Ba3Os2MnO9 (P3m1)
functional: PBE+U
unit cell volume: 206.5 Å³
number of formula units Z: 1

Sn4PbGeSi2 (I-4)
functional: r2SCAN+SOC
unit cell volume (16 atoms): 479.6 Å³

spinel Er2CdS4
functional: MS2
unit cell volume (Z = 8): 1375 Å³

triclinic MgCu2SiS2TeSe (P1)
functional: WC
unit cell volume: 169.3 Å³
number of atoms in the cell: 8
volume per atom: 21.16 Å³